DFT results

r2SCAN+rVV10 predicts that tetragonal CaFr₂At₄ (space group #139) has an avg. Bader vol. (Fr) of 48.8 Å3, an avg. Bader vol. (Ca) of 14.5 Å3 and an avg. Bader vol. (At) of 62.0 Å3.
r2SCAN+rVV10 gives GeNF (space group Cmc21) an avg. Bader vol. (Ge) of 8.3 Å3, an avg. Bader vol. (N) of 15.0 Å3 and an avg. Bader vol. (F) of 14.6 Å3.
r2SCAN gives trigonal Be₂LaLiH₈ (space group #147) an avg. Bader vol. (Li) of 3.6 Å3, an avg. Bader vol. (La) of 19.9 Å3, an avg. Bader vol. (Be) of 2.1 Å3 and an avg. Bader vol. (H) of 11.2 Å3.
r2SCAN predicts that hexagonal In₄Ni₂Sc₃ (space group #174) has an avg. Bader vol. (Sc) of 12.2 Å3, an avg. Bader vol. (Ni) of 19.1 Å3 and an avg. Bader vol. (In) of 24.5 Å3.
r2SCAN gives orthorhombic Ga₃La₇N₂ (space group #65) an avg. Bader vol. (La) of 25.0 Å3, an avg. Bader vol. (Ga) of 37.0 Å3 and an avg. Bader vol. (N) of 14.2 Å3.
r2SCAN predicts that EuZn (space group Pm-3m) has an avg. Bader vol. (Eu) of 22.5 Å3 and an avg. Bader vol. (Zn) of 28.9 Å3.
r2SCAN predicts that monoclinic MoHoO₄Cl (space group #12) has an avg. Bader vol. (Ho) of 13.0 Å3, an avg. Bader vol. (Mo) of 10.9 Å3, an avg. Bader vol. (O) of 15.8 Å3 and an avg. Bader vol. (Cl) of 30.4 Å3.
r2SCAN+U gives rhombohedral Pu₇AsCl₁₂ (space group #148) an avg. Bader vol. (Pu) of 24.1 Å3, an avg. Bader vol. (As) of 32.5 Å3 and an avg. Bader vol. (Cl) of 34.7 Å3.
r2SCAN gives trigonal AlCeSi₂ (space group #164) an avg. Bader vol. (Ce) of 21.5 Å3, an avg. Bader vol. (Al) of 8.3 Å3 and an avg. Bader vol. (Si) of 26.8 Å3.
r2SCAN+U predicts that monoclinic ZnTiVP₃O₁₂ (space group #9) has an avg. Bader vol. (Zn) of 10.2 Å3, an avg. Bader vol. (Ti) of 6.9 Å3, an avg. Bader vol. (V) of 7.7 Å3, an avg. Bader vol. (P) of 2.8 Å3 and an avg. Bader vol. (O) of 15.1 Å3.
r2SCAN gives monoclinic U₂PaLi₃S₆ (space group #12) an avg. Bader vol. (Li) of 3.9 Å3, an avg. Bader vol. (Pa) of 20.4 Å3, an avg. Bader vol. (U) of 21.0 Å3 and an avg. Bader vol. (S) of 29.1 Å3.
r2SCAN+rVV10 gives rhombohedral Sn₂KCsO₃ (space group #166) an avg. Bader vol. (Cs) of 34.3 Å3, an avg. Bader vol. (K) of 21.9 Å3, an avg. Bader vol. (Sn) of 29.5 Å3 and an avg. Bader vol. (O) of 16.6 Å3.